At the HSE12s level, FePt3 (space group I4/mmm) (+0.75% biaxial strain in the (001) plane) shows a density of states within about 0.2 eV of the Fermi energy of 0.531 states/eV per atom, a spin polarisation in the vicinity of the Fermi level of -48.66 % and a largest local spin magnetic moment μ$_{spin}$ of 3.910 μB. When unstrained FePt3 (Cu3Au type, Pm-3m) is measured, the ordered moment is 3.3 μB (for Fe, 0 K, saturation moment).